Calculations on p-type carriers in SrCaZnSbAs (Cmc2_1, #36) with HSE06 + SOC yield a peak τ-scaled power factor σS²/τ at 300 K of 3.1 ×10¹⁰ W/(m K² s), a peak τ-scaled power factor σS²/τ at 600 K of 10 ×10¹⁰ W/(m K² s) and a peak τ-scaled power factor σS²/τ at 900 K of 19 ×10¹⁰ W/(m K² s).

Calculations on electrons in Ba2TiO4 (P21/c) with r2SCAN + SOC yield a (PF/τ)_max (300 K, abs(S) ≥ 100 μV/K) of 7.4 ×10¹⁰ W/(m K² s).

Calculations on conduction-band electrons in zirconium disulphide (R-3m, #166) with HSE06 + SOC yield a peak τ-scaled power factor σS²/τ at 300 K of 14 ×10¹⁰ W/(m K² s), a peak τ-scaled power factor σS²/τ at 600 K of 38 ×10¹⁰ W/(m K² s) and a peak τ-scaled power factor σS²/τ at 900 K of 70 ×10¹⁰ W/(m K² s).

With HSE06 + SOC, we obtain for conduction-band electrons in RbSnIO6 (P6_322, #182) a peak τ-scaled power factor σS²/τ at 300 K of 3.3 ×10¹⁰ W/(m K² s), a peak τ-scaled power factor σS²/τ at 600 K of 8.8 ×10¹⁰ W/(m K² s) and a peak τ-scaled power factor σS²/τ at 900 K of 15 ×10¹⁰ W/(m K² s).